monoclinic C3Ti2V2 (space group C2/m, No. 12)
functional: DFT (PBEsol)
magnetic moment: 0.00 μB per atom

monoclinic Br2Fe2S (space group C2/m, No. 12)
functional: r2SCAN+rVV10
magnetic moment: 0.00 μB per atom

orthorhombic CCrNTi3 (space group Amm2, No. 38), at the lattice parameters of Ti3MoCN
functional: HSE06 hybrid DFT
magnetic moment: 0.17 μB per atom

monoclinic CuN2O8Sr2 (space group C2/m, No. 12)
functional: optPBE-vdW
magnetic moment: 0.08 μB per atom

monoclinic As4Fe2Hf2Pd2Zr (space group Pm, No. 6)
functional: r2SCAN meta-GGA
magnetic moment: 0.38 μB per atom

orthorhombic Al5Co2NiRu2 (space group Amm2, No. 38)
functional: r2SCAN+rVV10
magnetic moment: 0.05 μB per atom

FeCo4Ni4 (space group I4/mmm)
functional: r2SCAN meta-GGA
magnetic moment: 1.42 μB per atom

orthorhombic MoS2Se2W (space group Pmma, No. 51)
functional: HSE06+D3
magnetic moment: 0.00 μB per atom

Y3Co6Ge5 (space group Pmmn)
functional: r2SCAN meta-GGA
magnetic moment: 0.00 μB per atom

monoclinic Co2Fe (space group C2/c, No. 15)
functional: vdW-DF2
magnetic moment: 1.87 μB per atom

orthorhombic Gd4O4Se3 (space group Amm2, No. 38)
functional: r2SCAN meta-GGA
magnetic moment: 0.00 μB per atom

rhombohedral Gd6O12W (space group R-3, No. 148)
functional: r2SCAN meta-GGA
magnetic moment: 0.00 μB per atom